First-principles data

Crystal; Space group; System; Theory; Remark; Result
Ag3TaS4; #215; electrons; HSE06 + spin-orbit coupling; -; "highest power factor over relaxation time (300 K) 12 ×10¹⁰ W/(m K² s); highest power factor over relaxation time (600 K) 21 ×10¹⁰ W/(m K² s); highest power factor over relaxation time (900 K) 24 ×10¹⁰ W/(m K² s)"
LaPS; #62; electrons; HSE06 + spin-orbit coupling; -; "highest power factor over relaxation time (300 K) 2.4 ×10¹⁰ W/(m K² s); highest power factor over relaxation time (600 K) 8.4 ×10¹⁰ W/(m K² s); highest power factor over relaxation time (900 K) 18 ×10¹⁰ W/(m K² s)"
CaV2O2F8; #12; holes; r2SCAN + spin-orbit coupling; -; "highest power factor over relaxation time (300 K) 17 ×10¹⁰ W/(m K² s); highest power factor over relaxation time (600 K) 22 ×10¹⁰ W/(m K² s); highest power factor over relaxation time (900 K) 21 ×10¹⁰ W/(m K² s)"
BaZnTiSe4; #125; electrons; r2SCAN + spin-orbit coupling; -; "highest power factor over relaxation time (300 K) 13 ×10¹⁰ W/(m K² s); highest power factor over relaxation time (600 K) 28 ×10¹⁰ W/(m K² s); highest power factor over relaxation time (900 K) 36 ×10¹⁰ W/(m K² s)"
Ba2Sc2O5; #123; holes; r2SCAN + spin-orbit coupling; -; highest power factor over relaxation time (with a coefficient of at least 100 microvolt per K, 300 K) 9.0 ×10¹⁰ W/(m K² s)
Mg3ZnO4; P4/mmm; electrons; HSE06 + spin-orbit coupling; -; "highest power factor over relaxation time (300 K) 2.4 ×10¹⁰ W/(m K² s); highest power factor over relaxation time (600 K) 6.7 ×10¹⁰ W/(m K² s); highest power factor over relaxation time (900 K) 12 ×10¹⁰ W/(m K² s)"
Ag2CdGeTe4; #82; electrons; HSE06 + spin-orbit coupling; -; "highest power factor over relaxation time (300 K) 4.3 ×10¹⁰ W/(m K² s); highest power factor over relaxation time (600 K) 13 ×10¹⁰ W/(m K² s); highest power factor over relaxation time (900 K) 23 ×10¹⁰ W/(m K² s)"
YZnSn; #194; electrons; HSE06 + spin-orbit coupling; -; highest power factor over relaxation time (900 K) 11 ×10¹⁰ W/(m K² s)
LiYbAlF6; #163; electrons; HSE06 + spin-orbit coupling; -; highest power factor over relaxation time (with a coefficient of at least 100 microvolt per K, 600 K) 9.1 ×10¹⁰ W/(m K² s)
wurtz-kesterite Li2ZnSnS4; -; holes; HSE06 + spin-orbit coupling; -; highest power factor over relaxation time (with a coefficient of at least 100 microvolt per K, 300 K) 9.9 ×10¹⁰ W/(m K² s)
MoNiP8; #163; electrons; r2SCAN + spin-orbit coupling; The undoped crystal's own electrons and holes change the coefficient by 10 μV/K or more up to 10²⁰ per cm³ at 300 K, up to 10²¹ at 600 K and up to 10²¹ at 900 K, and the second set's often at heavier doping and lower temperature too. Those values, of which some even have their sign reversed, hang on the overlap, and on giving electrons and holes the same relaxation time. r2SCAN can close a real gap. HSE06 gives these bands no gap; "highest power factor over relaxation time (300 K) 5.9 ×10¹⁰ W/(m K² s); highest power factor over relaxation time (600 K) 9.7 ×10¹⁰ W/(m K² s); highest power factor over relaxation time (900 K) 5.5 ×10¹⁰ W/(m K² s)"
NiN2Se2; #12; electrons; r2SCAN + spin-orbit coupling; The undoped crystal's own electrons and holes change the coefficient by 10 μV/K or more up to 10²⁰ per cm³ at 300 K, up to 10²¹ at 600 K and up to 10²¹ at 900 K, and the second set's often at heavier doping and lower temperature too. Those values hang on the gap, and on giving electrons and holes the same relaxation time. r2SCAN usually makes a gap too narrow. HSE06 gives these bands a gap of 0.30 eV; "highest power factor over relaxation time (300 K) 45 ×10¹⁰ W/(m K² s); highest power factor over relaxation time (600 K) 92 ×10¹⁰ W/(m K² s); highest power factor over relaxation time (900 K) 100 ×10¹⁰ W/(m K² s)"
Tl2TiO3; #62; holes; r2SCAN + spin-orbit coupling; -; "highest power factor over relaxation time (300 K) 19 ×10¹⁰ W/(m K² s); highest power factor over relaxation time (600 K) 28 ×10¹⁰ W/(m K² s); highest power factor over relaxation time (900 K) 29 ×10¹⁰ W/(m K² s)"
BiZrO4; #2; holes; r2SCAN + spin-orbit coupling; The undoped crystal's own electrons and holes change the coefficient by 10 μV/K or more up to 10¹⁸ per cm³ at 900 K, and the second set's often at heavier doping and lower temperature too. Those values hang on the gap, and on giving electrons and holes the same relaxation time. r2SCAN usually makes a gap too narrow. HSE06 gives these bands a gap of 2.26 eV; "highest power factor over relaxation time (300 K) 8.3 ×10¹⁰ W/(m K² s); highest power factor over relaxation time (600 K) 8.0 ×10¹⁰ W/(m K² s); highest power factor over relaxation time (900 K) 8.0 ×10¹⁰ W/(m K² s)"
calcium ferrite-type SrSc2O4; -; holes; HSE06 + spin-orbit coupling; -; "highest power factor over relaxation time (300 K) 14 ×10¹⁰ W/(m K² s); highest power factor over relaxation time (600 K) 27 ×10¹⁰ W/(m K² s); highest power factor over relaxation time (900 K) 34 ×10¹⁰ W/(m K² s)"
La2Ti2O7; #12; electrons; HSE06 + spin-orbit coupling; -; "highest power factor over relaxation time (300 K) 13 ×10¹⁰ W/(m K² s); highest power factor over relaxation time (600 K) 20 ×10¹⁰ W/(m K² s); highest power factor over relaxation time (900 K) 22 ×10¹⁰ W/(m K² s)"
Mg2InTaO6; #146; electrons; HSE06 + spin-orbit coupling; -; "highest power factor over relaxation time (300 K) 13 ×10¹⁰ W/(m K² s); highest power factor over relaxation time (600 K) 31 ×10¹⁰ W/(m K² s); highest power factor over relaxation time (900 K) 41 ×10¹⁰ W/(m K² s)"
ScSbSe3; #160; electrons; HSE06 + spin-orbit coupling; -; "highest power factor over relaxation time (with a coefficient of at least 100 microvolt per K, 300 K) 2.6 ×10¹⁰ W/(m K² s); highest power factor over relaxation time (with a coefficient of at least 100 microvolt per K, 600 K) 14 ×10¹⁰ W/(m K² s)"
ScSeS; C2/m; holes; HSE06 + spin-orbit coupling; -; "highest power factor over relaxation time (300 K) 26 ×10¹⁰ W/(m K² s); highest power factor over relaxation time (600 K) 62 ×10¹⁰ W/(m K² s); highest power factor over relaxation time (900 K) 85 ×10¹⁰ W/(m K² s)"
InS; I4/mmm; electrons; r2SCAN + spin-orbit coupling; The undoped crystal's own electrons and holes change the coefficient by 10 μV/K or more up to 10¹⁹ per cm³ at 600 K and up to 10²⁰ at 900 K, and the second set's often at heavier doping and lower temperature too. Those values hang on the gap, and on giving electrons and holes the same relaxation time. r2SCAN usually makes a gap too narrow. HSE06 gives these bands a gap of 0.63 eV; "highest power factor over relaxation time (300 K) 9.1 ×10¹⁰ W/(m K² s); highest power factor over relaxation time (600 K) 27 ×10¹⁰ W/(m K² s); highest power factor over relaxation time (900 K) 49 ×10¹⁰ W/(m K² s)"
AgMgInSe3; #8; electrons; HSE06 + spin-orbit coupling; -; "highest power factor over relaxation time (300 K) 1.6 ×10¹⁰ W/(m K² s); highest power factor over relaxation time (600 K) 4.2 ×10¹⁰ W/(m K² s); highest power factor over relaxation time (900 K) 7.5 ×10¹⁰ W/(m K² s)"
Ba2Ca3Bi4; #14; electrons; HSE06 + spin-orbit coupling; -; "highest power factor over relaxation time (300 K) 5.5 ×10¹⁰ W/(m K² s); highest power factor over relaxation time (600 K) 13 ×10¹⁰ W/(m K² s); highest power factor over relaxation time (900 K) 16 ×10¹⁰ W/(m K² s)"
BiSbTe; #62; electrons; r2SCAN + spin-orbit coupling; The undoped crystal's own electrons and holes change the coefficient by 10 μV/K or more up to 10²⁰ per cm³ at 300 K, up to 10²⁰ at 600 K and up to 10²⁰ at 900 K, and the second set's often at heavier doping and lower temperature too. Those values hang on the overlap, and on giving electrons and holes the same relaxation time. r2SCAN can close a real gap. HSE06 gives these bands no gap; highest power factor over relaxation time (with a coefficient of at least 100 microvolt per K, 900 K) 54 ×10¹⁰ W/(m K² s)
Ta4Ir5Sb5; #82; holes; HSE06 + spin-orbit coupling; -; "highest power factor over relaxation time (300 K) 14 ×10¹⁰ W/(m K² s); highest power factor over relaxation time (600 K) 25 ×10¹⁰ W/(m K² s); highest power factor over relaxation time (900 K) 33 ×10¹⁰ W/(m K² s)"